HSEsol gives Sr2NbO4 [I4/mmm] (+2% uniaxial strain along [110], other dimensions held) a calculated VBM–CBM gap of 0.00 eV.